First-principles data

Q: What does DFT-r2SCAN give for KBe2BO3F2 (#155)?
A: The unit cell volume (hexagonal axes, Z = 3) is 313.3 Å³ and the volume per atom is 11.60 Å³.

Task: estimate the r2SCAN+rVV10 result for BaAuAmSe3 (#63).
Answer: unit cell volume 648.2 Å³, number of formula units Z 4 and volume per atom 27.01 Å³

Q: What does DFT-PBE give for rock-salt TaC (Fm-3m)?
A: The volume of the unit cell (8 atoms) is 89.64 Å³.

Task: estimate the DFT-HSE06 result for Mg2NiCd (#225).
Answer: conventional cell volume 274.1 Å³, number of atoms in the cell 16 and volume per atom 17.13 Å³

Q: What does DFT-r2SCAN give for TaMoIr10 (#12)?
A: The cell volume (24 atoms) is 348.3 Å³ and the volume per atom is 14.51 Å³.

Q: What does DFT-PBEsol give for Zr4Zn3Al (#123)?
A: The cell volume V is 144.0 Å³, the number of formula units Z is 1 and the volume per atom is 18.01 Å³.

Q: What does DFT-PBEsol give for ordered In0.4Ga0.4Al0.2Sb (#44)?
A: The unit cell volume (20 atoms) is 619.0 Å³.

Task: estimate the rigid-ion Morse (force field) result for K2NiF4-type Ca2SiO4 (#139).
Answer: volume of the unit cell (Z = 2) 154.0 Å³

Task: estimate the DFT-r2SCAN result for Zr8C5O4 (#11).
Answer: volume of the conventional unit cell (Z = 2) 429.1 Å³

Q: What does DFT-PBEsol give for TiVWCo9 (#160)?
A: The conventional cell volume (hexagonal axes) is 390.0 Å³ and the number of formula units Z is 3.

Task: estimate the DFT-r2SCAN result for Nb2CN (P4/mmm).
Answer: unit cell volume (Z = 1) 43.92 Å³

Q: What does r2SCAN+rVV10 give for Ti4O5 (#87)?
A: The unit cell volume is 178.9 Å³, the number of atoms in the cell is 18 and the volume per atom is 9.940 Å³.

Q: What does DFT-PBEsol give for ordered Sc0.75In0.25N (#65)?
A: The conventional cell volume (16 atoms) is 184.1 Å³.

Task: estimate the DFT-r2SCAN result for LaPd3Se4 (Pm-3n).
Answer: cell volume 354.7 Å³, number of formula units Z 2 and volume per atom 22.17 Å³

Task: estimate the DFT-PBEsol result for RhCu (#221).
Answer: volume of the conventional unit cell 25.15 Å³ and number of formula units Z 1

Task: estimate the DFT-HSE06 result for In2BiP (#122).
Answer: conventional cell volume (Z = 4) 501.3 Å³ and volume per atom 31.33 Å³

Q: What does SevenNet-l3i5 (machine-learned potential) give for Hf3Cr2N5 (#139)?
A: The unit cell volume is 219.0 Å³ and the number of atoms in the cell is 20.

Task: estimate the DFT-r2SCAN result for Sr2ClF3 (#164).
Answer: unit-cell volume (Z = 1) 104.8 Å³

Task: estimate the PET-OMat-S (machine-learned potential) result for NiSi2 (#225).
Answer: volume of the conventional unit cell (Z = 4) 160.1 Å³

Task: estimate the DFT-r2SCAN result for Co2ZnGa4Ge (C2/m).
Answer: volume of the conventional unit cell (Z = 4) 485.1 Å³

Task: estimate the MACE-MPA-0 (machine-learned potential) result for TiSnO4 (#119).
Answer: volume of the unit cell 156.4 Å³, number of atoms in the cell 12 and volume per atom 13.04 Å³

Task: estimate the SevenNet-0 (machine-learned potential) result for Ni3Cu5 (P2/m).
Answer: unit cell volume (8 atoms) 91.36 Å³

Task: estimate the DFT-r2SCAN result for Li2ClF (P4/mmm).
Answer: unit cell volume (Z = 1) 51.43 Å³

Q: What does PET-OMAD-S (machine-learned potential) give for CuPt (#187)?
A: The unit cell volume is 26.81 Å³ and the number of formula units Z is 1.